Simulation summary

WC predicts that KO3Br (space group R3m) (+3.6% equibiaxial strain in (0001), other strain components zero) has an effective mass of electrons of 0.76 m₀.